DFT results

Task: estimate the HSE06 result for GaMgRu (Pmmm).
Answer: volume of the conventional unit cell 53.80 Å³ and number of formula units Z 1

Task: estimate the PBEsol result for Fe2NiZnP (P4/mmm) (remark: not the ground state).
Answer: volume of the unit cell 69.08 Å³ and number of atoms in the cell 5